First-principles data

At the HSE06+BSE level, Mg$_6$O$_8$Sn (#225) (ε$_{biax}$ = +0.75% in the (001) plane) shows a refractive index at 589 nm including excitonic effects of 1.842.